First-principles data

We ran r2SCAN meta-GGA on BeAg2SiS4 (space group I-4) and found that its volume of the unit cell is 305.8 Å³ and its number of formula units Z is 2.
When the zirconium bromide ZrBr (space group R-3m) is calculated with DFT (PBE), the volume of the unit cell (hexagonal axes) is 339.8 Å³ and the number of formula units Z is 6.
When the Pt-Cu-Zn compound Pt2Cu3Zn8 (space group C2/m) is calculated with r2SCAN meta-GGA, the volume of the unit cell is 383.5 Å³, the number of formula units Z is 2 and the volume per atom is 14.75 Å³.
We ran r2SCAN meta-GGA on Al5Sb3O3 (space group Pmm2) and found that its volume of the unit cell (11 atoms) is 249.0 Å³.
We ran SevenNet-0 (machine-learned potential) on CdSiN2 (space group Pna2_1) and found that its volume of the unit cell is 195.5 Å³, its number of atoms in the cell is 16 and its volume per atom is 12.22 Å³.
When CdAt2 (space group P-3m1) is calculated with rev-vdW-DF2, the volume of the unit cell is 121.1 Å³ and the number of atoms in the cell is 3.
We ran rigid-ion Morse (force field) on SnSiO4 (space group Cmmm) and found that its volume of the unit cell is 121.0 Å³ and its number of formula units Z is 2.
When the thorium uranium oxide Th2UO6 (space group P-3m1) is calculated with r2SCAN+U, the volume of the unit cell is 129.1 Å³ and the number of atoms in the cell is 9.